Computed values

1. Hf6NO (No. 163): PBEsol electronic DOS in a window of about ±0.4 eV centered on the Fermi energy 0.547 states/eV per atom
2. GeRh2SiZn4 (No. 187): r²SCAN electronic DOS in a window of about ±0.4 eV centered on the Fermi energy 0.188 states/eV per atom
3. Ag4GeSb3Te8 (No. 166), Se_Te center (next to 3 Ag and 3 Sb), doped with 6.25% selenium: PBEsol electronic DOS in a window of about ±0.4 eV centered on the Fermi energy 0.306 states/eV per atom
4. Hf2Se4SnTe2 (No. 12): LDA electronic DOS in a window of about ±0.4 eV centered on the Fermi energy 0.368 states/eV per atom
5. V-Ni-Pd-Pt compound V8NiPd2Pt (No. 12): r²SCAN electronic DOS in a window of about ±0.4 eV centered on the Fermi energy 1.002 states/eV per atom, highest zone-center phonon frequency of the computed cell 310.4 cm-1, V4NiPd–V4PdPt mixing energy (Cmmm endmembers as reference) 5.203 meV per atom
6. L10 NiPt (P4/mmm), Na substituting for Ni, 1 in 16: r²SCAN electronic DOS in a window of about ±0.4 eV centered on the Fermi energy 1.001 states/eV per atom, spin polarisation in the vicinity of the Fermi level -54.85 %, total spin moment per cell 18.84 μB, largest on-site spin moment 1.006 μB
7. Au5Cu3 (Cmmm), Cd substituting for Au (site 1 of 3), 1 in 20: optB88-vdW electronic DOS in a window of about ±0.4 eV centered on the Fermi energy 0.279 states/eV per atom
8. Nb-Ni-Pt compound NbNiPt (No. 28): PBEsol+SOC electronic DOS in a window of about ±0.4 eV centered on the Fermi energy 1.243 states/eV per atom, largest on-site spin moment 0.142 μB, magnitude of the largest atomic orbital magnetic moment 0.007 μB
9. Co-Cu-Al compound CoCu4Al2 (No. 166), Fe_Cu center (next to 12 Cu), doped with 6.25% iron: r²SCAN electronic DOS in a window of about ±0.4 eV centered on the Fermi energy 0.423 states/eV per atom, spin polarisation in the vicinity of the Fermi level -33.89 %, total spin moment per cell 8.486 μB, largest on-site spin moment 3.032 μB
10. MoWIr6Ge8 (R3): BEEF-vdW electronic DOS in a window of about ±0.4 eV centered on the Fermi energy 0.483 states/eV per atom
11. Ta-Fe-Ru compound Ta6FeRu (No. 38), 1/1 superlattice: r²SCAN electronic DOS in a window of about ±0.4 eV centered on the Fermi energy 0.631 states/eV per atom
12. Mg-Cu-Zn compound MgCu2Zn4 (No. 139): vdW-DF3-opt1 electronic DOS in a window of about ±0.4 eV centered on the Fermi energy 0.293 states/eV per atom